DFT results

[r²SCAN] Ag1 P1 Te1 [No. 62], neutral Ag vacancy, Ag-rich: energy of formation = 0.2 eV